DFT results

| crystal | symmetry | functional | result |
|---|---|---|---|
| rhombohedral Rh4As4Se3S | R3 | DFT (PBEsol) | cell volume V (hexagonal axes) 610.5 Å³; number of formula units Z 3 |
| α-MnAs | P63/mmc | DFT (r2SCAN) | unit cell volume (4 atoms) 69.36 Å³ |
| monoclinic Ba5Au | Cm | DFT (r2SCAN) | cell volume 691.4 Å³; number of atoms in the cell 12; volume per atom 57.62 Å³ |
| tetragonal SrMgSn3 | I4mm | DFT (r2SCAN) | cell volume V (10 atoms) 301.8 Å³ |
| tetragonal W2CrMoO12 | P4 | DFT (PBEsol) | volume of the unit cell (16 atoms) 208.2 Å³ |
| Pd | Fm-3m | DFT-LDA | unit cell volume 56.36 Å³; number of atoms in the cell 4 |
| RbK2GdV2O8 | P-3m1 | DFT (r2SCAN) | conventional cell volume (Z = 1) 237.0 Å³; volume per atom 16.93 Å³ |
| hexagonal CaLaPd4Ga2 | P-6m2 | PET-OMAD-S (machine-learned potential) | unit cell volume (Z = 1) 156.0 Å³ |
| tetragonal Cs2PdBr4 (cesium tetrabromopalladate(II)) | I4/mmm | AM05 | conventional cell volume 617.4 Å³; number of formula units Z 2; volume per atom 44.10 Å³ |
| orthorhombic TiW2NbC4 | Pmm2 | hybrid DFT (HSE06) | cell volume (8 atoms) 82.56 Å³; volume per atom 10.32 Å³ |
| orthorhombic TaPtSi | Pnma | hybrid DFT (HSE06) | unit cell volume 180.1 Å³; number of atoms in the cell 12 |
| trigonal SrZrV2O8 | P-3m1 | r2SCAN+D3(BJ) | unit-cell volume (Z = 1) 186.1 Å³; volume per atom 15.51 Å³ |
| monoclinic Pb2Sn2HgS5 | Cm | hybrid DFT (HSE06) | cell volume V (20 atoms) 520.4 Å³ |
| monoclinic YSc7In8Se16 | C2/m | HSEsol | unit cell volume (Z = 2) 1599 Å³ |
| Cu2NiSn | Fm-3m | HSEsol | conventional cell volume 211.8 Å³; number of formula units Z 4 |
| trigonal Li4P2S6 (lithium hexathiohypodiphosphate) | P-31m | hybrid DFT (HSE06) | unit cell volume 209.6 Å³; number of formula units Z 1 |